DFT results

Crystal	Method	ΔE_v (SrHfO3 relative to ZnAl2O4) [eV]	ΔE_c (SrHfO3 relative to ZnAl2O4) [eV]
SrHfO3(010) on a ZnAl2O4(100) substrate, fit 2	r2SCAN+rVV10 with HSE06 band edges	1.40	1.10